Simulation summary

formula  symmetry  case  functional  remark  result
monoclinic Rb2Bi2(SeO3)3F2  Cm  valence-band holes  r2SCAN+SOC  -  Seebeck coefficient at 300 K (doping 1e+18 per cm³) 662 μV/K; Seebeck coefficient at 300 K (doping 1e+19 per cm³) 464 μV/K; Seebeck coefficient at 300 K (doping 1e+20 per cm³) 267 μV/K; Seebeck coefficient at 300 K (doping 1e+21 per cm³) 81 μV/K
C2/c BiO2(100) on Cmc21 Rb2S3(010)  -  -  r2SCAN+rVV10  -  work of separation 0.84 J/m²; shortest distance across 2.65 Å; interface dipole 1.26 eV
rhombohedral LiAgPa2S6  R3  -  DFT (r2SCAN)  -  energy above hull 36 meV/atom; cohesive energy 4.97 eV/atom; density 5.48 g/cm³; formation energy with spin-orbit coupling -1.484 eV/atom
tetragonal ZrNi2Pt  P4/mmm  -  DFT (r2SCAN)  -  quadrupole coupling size (Ni) 11.2 MHz; highest NQR line (Ni) 6.42 MHz
hexagonal K2GeSi3O9  P63/m  -  r2SCAN+SOC  -  valence spin splitting 0.00 meV; valence spin splitting coefficient α 0.00 eV Å; conduction spin splitting 0.00 meV; conduction spin splitting coefficient α 0.00 eV Å
rhombohedral CdAlSbTe  R3m  free carriers (electrons)  HSE06+SOC  -  highest power factor over relaxation time (with a coefficient of at least 100 microvolt per K, 300 K) 1.3 ×10¹⁰ W/(m K² s); highest power factor over relaxation time (with a coefficient of at least 100 microvolt per K, 600 K) 39 ×10¹⁰ W/(m K² s)
Ir2P–GaN(0001) interface  -  -  r2SCAN with HSE06 band edges  this method failed its lab check  electron barrier 1.04 eV; hole barrier 2.11 eV
tetragonal Ca2Cu5Al2  P4/mmm  -  optPBE-vdW  doubtful  density of states within about 0.2 eV of the Fermi level 0.511 states/eV per atom
TiN(001) on TiO2(101) (anatase type)  -  -  r2SCAN+rVV10 with HSE06 band edges  -  electron barrier 0.0787 eV
KNa2AuSe2  Pnnm  -  DFT (r2SCAN)  -  energy of formation -1.03 eV/atom
MgPt4Zn11  P4/mmm  -  DFT (r2SCAN)  -  bulk modulus 144 GPa
monoclinic Ba5Pd2Zn5  C2/m  -  DFT (r2SCAN)  -  electrons per atom (filled shells, Ba 5p) 6.0; band centre from the Fermi level (filled shells, Ba 5p) -14.15 eV; electrons per atom (filled shells, Pd 4d) 9.7; band centre from the Fermi level (filled shells, Pd 4d) -2.93 eV; electrons per atom (filled shells, Zn 3d) 10; band centre from the Fermi level (filled shells, Zn 3d) -7.39 eV
orthorhombic Sr2MgBi2  Cmc21  -  r2SCAN+rVV10 and r2SCAN  -  elastic constant (C11) 75.2 GPa; elastic constant (C12) 24.8 GPa; elastic constant (C13) 22.9 GPa; elastic constant (C22) 56.2 GPa; elastic constant (C23) 21.4 GPa; elastic constant (C33) 31.5 GPa
hafnon (HfSiO4)  -  fluorine–titanium defect pair (F(O)–Ti(Hf))  DFT (r2SCAN)  -  lowest energy found relative to the nearest pair (charge +1, 4.04 Å apart) 0.24 eV; lowest energy found relative to the nearest pair (charge +1, 4.24 Å apart) 0.22 eV; lowest energy found relative to the nearest pair (charge +1, 4.35 Å apart) 0.24 eV; lowest energy found relative to the nearest pair (charge +1, 4.53 Å apart) 0.24 eV; lowest energy found relative to the nearest pair (charge +1, 4.89 Å apart) 0.24 eV
orthorhombic Bi2TeO5(100) covered by body-centered cubic K(100)  -  -  r2SCAN+rVV10  this method failed a lab check: work of separation  work of separation 0.34 J/m²
tetragonal LiBO2  -  oxygen vacancy, in the growth that favours it most  r2SCAN with HSE06 band edges  further charges may be stable  formation energy with Fermi level in mid gap 2.55 eV